First-principles data

Q: What does vdW-DF-cx give for SrAgZnGa$_{2}$ (I-4m2)?
A: The cell volume V is 206.4 Å³, the number of atoms in the cell is 10 and the volume per atom is 20.64 Å³.

Q: What does SevenNet-0+D3(BJ) (machine-learned potential) give for NaYbS2 (R-3m)?
A: The volume of the unit cell (hexagonal axes) is 263.1 Å³, the number of formula units Z is 3 and the volume per atom is 21.92 Å³.

Q: What does r²SCAN give for BaSrZr$_{2}$O$_{6}$ (Cmcm)?
A: The unit-cell volume is 577.2 Å³ and the number of formula units Z is 4.

Q: What does r²SCAN+D3(BJ) give for tetragonal Ti2SiPTe2 (P-4m2)?
A: The cell volume (6 atoms) is 119.6 Å³.

Q: What does HSE06 give for BaPbZr$_{2}$O$_{6}$ (R3)?
A: The unit cell volume (hexagonal axes, Z = 3) is 497.5 Å³ and the volume per atom is 16.58 Å³.

Task: estimate the HSE06 result for Al$_{6}$TeO$_{12}$ (R-3).
Answer: cell volume V (hexagonal axes) 514.1 Å³ and number of atoms in the cell 57

Q: What does r²SCAN give for TaWB$_{6}$ (P6$_{3}$/mmc)?
A: The unit cell volume is 151.0 Å³, the number of formula units Z is 2 and the volume per atom is 9.440 Å³.

Q: What does rev-vdW-DF2 give for garnet-type Co$_{3}$Al$_{2}$Si$_{3}$O$_{12}$?
A: The cell volume is 1515 Å³ and the number of formula units Z is 8.

Task: estimate the PBE result for Cs2KRhCl6 (Fm-3m).
Answer: volume of the conventional unit cell 1259 Å³, number of atoms in the cell 40 and volume per atom 31.48 Å³

Task: estimate the GAM result for In$_{2}$Al$_{5}$N$_{4}$As$_{3}$ (R3m).
Answer: cell volume V (hexagonal axes, 42 atoms) 708.6 Å³ and volume per atom 16.87 Å³

Task: estimate the r²SCAN result for YRh$_{4}$ZnAl$_{2}$ (P4/mmm).
Answer: unit cell volume 118.6 Å³, number of atoms in the cell 8 and volume per atom 14.82 Å³

Q: What does r²SCAN give for BaCu$_{2}$Si (C2/m)?
A: The volume of the unit cell is 169.8 Å³, the number of atoms in the cell is 8 and the volume per atom is 21.22 Å³.

Task: estimate the r²SCAN result for BaSr$_{3}$O$_{4}$ (Pm-3m).
Answer: cell volume 146.5 Å³, number of formula units Z 1 and volume per atom 18.31 Å³

Task: estimate the PBEsol result for BaRuAs (P4/nmm).
Answer: unit cell volume 166.0 Å³ and number of atoms in the cell 6

Q: What does r²SCAN give for CaBi2SiO6 (P21/c)?
A: The unit cell volume (Z = 4) is 577.6 Å³.

Q: What does MACE-MPA-0+D3(BJ) (machine-learned potential) give for In$_{2}$GaAlAs$_{4}$ (Cm)?
A: The conventional cell volume is 409.6 Å³, the number of atoms in the cell is 16 and the volume per atom is 25.60 Å³.